Calculated properties

r2SCAN+U gives CrF3 (Pnma, orthorhombic) a magnetic moment per formula unit of 0.00 μB. r2SCAN+rVV10 gives MgCd2Te3 (Imm2) a total spin moment of 0.00 μB/formula unit.